Crystal  Space group  Functional  Remark  Heat of formation [eV per atom]
LiBaPuBr6  P-31c  r2SCAN+U  -  -2.08
trigonal TlHgRhF₆  P312, #149  r2SCAN  -  -1.78
AuIrSe4  P2/m  r2SCAN  -  -0.30
CsLiCuP  R3m  r2SCAN  -  -0.46
tetragonal CsHf₂Sb₂O  P4/mmm, #123  r2SCAN  -  -1.41
rhombohedral Ag₂CaSnCl₆  R3, #146  PBEsol  -  -1.21
Fe7Al8  Cmmm  r2SCAN  -  -0.19
tetragonal BaSr₃Br₄I₄  I4mm, #107  TPSS  doubtful: it includes the strain energy of another functional's geometry  -2.08
monoclinic Li₂YNpTe₄  P2/m, #10  r2SCAN+rVV10  -  -1.41
hexagonal HfTi₆Sn₆  P6/mmm, #191  r2SCAN  -  -0.39
orthorhombic BaSc₂HfO₆  Pmc2₁, #26  LDA  doubtful: it includes the strain energy of another functional's geometry  -3.67
triclinic Ba₄BiP₃O₁₀  P1, #1  optB86b-vdW  doubtful: it includes the strain energy of another functional's geometry  -2.50